Calculated properties

Crystal, Space group, Functional, Result
Zr3O2, R-3c, DFT (r2SCAN), ratio of the second-greatest to the greatest of the three principal plasma energies 0.75; share of sunlight that a flat surface absorbs 46 %; transmittance of daylight through a film 200 nm thick 0.00 %; plasmonic quality −ε1/ε2 at 555 nm 0.00; reflectance at 555 nm 48 %; contrast of the reflectance between polarisations at 555 nm 8 points
Au3TiTe4, P-43m, DFT (r2SCAN), ratio of the second-greatest to the greatest of the three principal plasma energies 1; share of sunlight that a flat surface absorbs 65 %; transmittance of daylight through a film 10 nm thick 42 %; plasmonic quality −ε1/ε2 at 633 nm 0.00; reflectance at 633 nm 46 %; contrast of the reflectance between polarisations at 633 nm 0 points